First-principles data

Formula & Symmetry & Functional & Result \\
\hline
Mn2 Nb1 O12 V3 & P1 & r2SCAN+U & Neel temperature 24 K; mean field temperature 48 K; Curie Weiss temperature 45 K; magnon bandwidth 8.6 meV; fastest magnon speed 0.40 km/s; slowest magnon speed 0.13 km/s \\
Ca2 Mo1 O6 Zr1 & P-1 & r2SCAN+U & Neel temperature 50 K; mean field temperature 68 K; Curie Weiss temperature -75 K; magnon bandwidth 19 meV; fastest magnon speed 11 km/s; slowest magnon speed 6.6 km/s \\
Co1 Cu1 Ir1 Ta1 & F-43m & r2SCAN & Neel temperature 167 K; mean field temperature 264 K; magnon bandwidth 170 meV \\
Bi1 Fe1 O7 Y2 & Imma & r2SCAN & Neel temperature 192 K; mean field temperature 371 K; Curie Weiss temperature -340 K; magnon bandwidth 42 meV; fastest magnon speed 21 km/s; slowest magnon speed 9.6 km/s \\